DFT results

Calculations on MoFeRh$_2$ [I4/mmm, no. 139] with r2SCAN yield an imaginary dielectric function ε$_2$ (interband only) at 3 eV of 34 and an imaginary dielectric function ε$_2$ (interband only) at 5 eV of 9.0.